Simulation summary

Formula	Symmetry	System	Functional	Median free path (heat carriers) [nm]	Median speed (heat carriers) [km/s]	Median lifetime (heat carriers) [ps]
Li2ZnGeS4	Pc	calculated at 600 K	DFT (r2SCAN)	49	2.5	16
La3AgSnSe7	P63	calculated at 300 K	r2SCAN+rVV10	24	1.8	14
Al2Se2S	C2/m	calculated at 600 K	r2SCAN+rVV10	24	2.7	7.9
TlNbOBr4	C2	calculated at 300 K	r2SCAN+rVV10	5.7	2.4	1.4
CsKYb2P2	P4mm	calculated at 300 K	r2SCAN+rVV10	11	1.5	7.2
MnCr2Se6	C2/m	calculated at 300 K	r2SCAN+rVV10	43	2.0	20
BaLaCuS3	Pnma	calculated at 300 K	DFT (r2SCAN)	26	2.4	9.8
X2-Sc2SiO5	-	calculated at 300 K	DFT (r2SCAN)	22	4.1	5.0